LDA gives RbKAuBr4 (Pmmm, #47) a cell volume (Z = 1) of 220.5 Å³.
PET-OMat-S (machine-learned potential) gives SrScAgSSe2 (Cmcm, #63) a cell volume (Z = 4) of 560.0 Å³.
r2SCAN gives Sr6AlSi2 (C2/m, #12) a cell volume of 5191 Å³ and a number of formula units Z of 16.
LDA predicts that CsNaC2 (Pmmn) has a cell volume of 169.8 Å³ and a number of formula units Z of 2.
LDA predicts that VWC (I-4m2, #119) has a cell volume (12 atoms) of 137.5 Å³.
GFN1-xTB (tight binding) gives Sn3Ge5 (P-43m, #215) a cell volume of 216.7 Å³ and a number of formula units Z of 1.
LDA predicts that In2AlPSb2 (I-4m2, #119) has a cell volume of 349.4 Å³, a number of atoms in the cell of 12 and a volume per atom of 29.12 Å³.
r2SCAN+rVV10 predicts that Tl2CuBr4 (P4/mmm) has a cell volume of 233.0 Å³ and a number of formula units Z of 1.
r2SCAN+rVV10 predicts that Tl4US4 (C2/m, #12) has a cell volume (18 atoms) of 500.0 Å³.
r2SCAN+rVV10 gives TeO3 (R-3c, #167) a cell volume (hexagonal axes, 24 atoms) of 272.4 Å³.
r2SCAN gives CrB-type PrNi a cell volume (8 atoms) of 178.2 Å³.
PBEsol predicts that ScZr4N4 (I4/m, #87) has a cell volume (Z = 2) of 235.8 Å³ and a volume per atom of 13.10 Å³.
r2SCAN+rVV10 predicts that Ca2SnSiO4Br2 (P-1) has a cell volume of 398.8 Å³, a number of atoms in the cell of 20 and a volume per atom of 19.94 Å³.
r2SCAN gives Ti2Mo2GaC3 (P63/mmc) a cell volume of 185.0 Å³ and a number of atoms in the cell of 16.
r2SCAN+rVV10 gives CsAlI4 (P21/m, #11) a cell volume of 536.3 Å³ and a number of formula units Z of 2.
r2SCAN predicts that Mg8TiHg6Zn (Pmm2, #25) has a cell volume (Z = 1) of 318.6 Å³.